Computed values

Fe3CoNi2Zn2N2 (space group Fmmm) / DFT-PBEsol (remark: another spin order may be lower) / net magnetic moment per f.u.: 6.13 μ_B